Calculated properties

Q: What does r2SCAN meta-GGA give for Mg3P2 (space group Ia-3, No. 206)?
A: The electronic permittivity is 6.41, the ionic permittivity is 4.56, the refractive index is 2.53, the birefringence is 0.000, the reflectance below the gap is 0.188 and the electronic polarisability is 16.6 Å³ per formula unit.

Q: What does r2SCANh give for SrZn2O3 (space group Cmc21)?
A: The electronic permittivity is 3.54, the lowest optical vibration at Γ is 83 cm⁻¹ and the highest vibration at Γ, with the longitudinal shift is 588 cm⁻¹.